Q: What does DFT-r2SCAN give for Au6Pd5Zr (Cmmm, No. 65)?
A: The resistivity times mean free path along worst axis is 22.6 ×10⁻¹⁶ Ω m².

Q: What does HSE12 give for ZnPd3 (Pm-3m, No. 221) ((001) in-plane biaxial strain of -0.75%)?
A: The density of states within about 0.2 eV of the Fermi level is 0.653 states/eV per atom, the mean Fermi velocity is 4.987 10⁵ m/s, the energy relative to the unstrained cell is -2.230 meV/atom and the mean in-plane stress, positive in tension is 1.427 GPa.

Q: What does Stillinger-Weber (force field) give for Zn2Cd3Se4Te (Cm, No. 8) (under 2 GPa)?
A: The volume is 25.9 Å³ per atom.

Q: What does r²SCAN+rVV10 shifted to the HSE06 gap give for C16H22N2O5 (P1, No. 1)?
A: The refractive index at 589 nm (at 43° from c) is 1.54, the refractive index at 589 nm (at 30° from a) is 1.78 and the refractive index at 589 nm (at 46° from b) is 1.82.

Q: What does r²SCAN+U give for Ca2MnNpO6 (R-3)?
A: The site moments (Mn) is 4.05 μB, the site moments (Np) is 1.40 μB and the site moments (O) is -0.05 μB.

Task: estimate the r²SCAN+SOC result for the HfCuTlS3(110) surface (Cmcm, No. 63) (film 3.5 angstroms in thickness) (remark: doubtful: it includes the strain energy of another functional's geometry).
Answer: surface energy 0.84 J/m²

Task: estimate the r²SCAN+rVV10 result for Ba2SbS3 (Immm, No. 71).
Answer: interband ε2 (0.5 eV) 5.4, interband ε2 (0.75 eV) 1.4, interband ε2 (1 eV) 1.1, interband ε2 (1.25 eV) 11, interband ε2 (1.5 eV) 6.5 and interband ε2 (2 eV) 2.7

Task: estimate the DFT-PBEsol result for FeHf5 (C2/m, No. 12).
Answer: formation energy -0.06 eV per atom

Task: estimate the DFT-r2SCAN result for IrMg2Ca6 (Fm-3m, No. 225).
Answer: absorption of a small sphere in water (400 to 700 nm) 54 μm²/μm³ and absorption of a small sphere in water (700 to 1350 nm) 5.2 μm²/μm³

Task: estimate the DFT-r2SCAN result for Li2B2Se5 (C2/c, No. 15).
Answer: gap slope with pressure -9.4 meV/GPa, theoretical gap slope with log volume 0.43 eV, theoretical least direct gap slope with log volume 0.49 eV and hydrostatic bulk modulus 45.1 GPa

Task: estimate the DFT-HSE06 result for CuPtScMg (F-43m, No. 216) (remark: doubtful: it includes the strain energy of another functional's geometry).
Answer: formation energy -0.76 eV per atom

Task: estimate the DFT-r2SCAN result for double perovskite PtMgLa2O6.
Answer: bulk modulus 158 GPa

Task: estimate the DFT-r2SCAN result for CrCu3Se4 (I-42m, No. 121).
Answer: resistivity times mean free path along worst axis 49.2 ×10⁻¹⁶ Ω m² and spin polarisation of current 97 %

Q: What does DFT-r2SCAN give for Ru7Lu4Ge6 (Im-3m, No. 229)?
A: The elastic constant (C11) is 270 GPa, the elastic constant (C12) is 113 GPa and the elastic constant (C44) is 91.7 GPa.

Q: What does r²SCAN+U give for ScCoCa2O6 (P2_1/c, No. 14)?
A: The magnetic moment is 0.00 μB per atom.

Task: estimate the r²SCAN+rVV10 with HSE06 band edges result for F_S in Cd5SeS4 (R3m, No. 160) (under growth conditions most conducive to the defect, on the 3a site at (0, 0, 0.25)) (remark: further charges may be stable).
Answer: formation energy with Fermi level at valence band top (charge +1) -0.23 eV and formation energy with Fermi level at valence band top (charge -1) 3.08 eV